DFT results

crystal & symmetry & method & net moment [μB per formula unit] & magnetisation [T] \\
\hline
Cs2KCmF6 & P-1 & r2SCAN & 7 & 0.37 \\